- CoRh12Pt3 (space group P4/mmm): r²SCAN formation energy relative to the convex hull 26 meV atom⁻¹, cohesion energy 5.45 eV atom⁻¹, D(E_F) 1.32 per eV per atom, unrenormalized Sommerfeld coefficient γ_0 49.6 mJ/(mol K²), mass density 14.02 g/cc, formation energy per atom including spin-orbit coupling -0.013 eV atom⁻¹
- Ba3Mg2Bi4 (space group C2/m): r²SCAN+rVV10 formation energy relative to the convex hull 5 meV atom⁻¹, cohesion energy 3.21 eV atom⁻¹, D(E_F) 0.13 per eV per atom, unrenormalized Sommerfeld coefficient γ_0 2.79 mJ/(mol K²), mass density 6.48 g/cc, formation energy per atom including spin-orbit coupling -0.919 eV atom⁻¹
- ZrRhCuIn (space group F-43m, no. 216): r²SCAN formation energy relative to the convex hull 48 meV atom⁻¹, cohesion energy 4.87 eV atom⁻¹, D(E_F) 0.65 per eV per atom, unrenormalized Sommerfeld coefficient γ_0 6.16 mJ/(mol K²), mass density 9.22 g/cc
- LiTi(HAsO4)(AsO4) (space group Pc), element: O: r²SCAN+U, harmonic, at constant volume harmonic lattice specific heat at T = 298 K at the r²SCAN+U level 217 J/(mol K)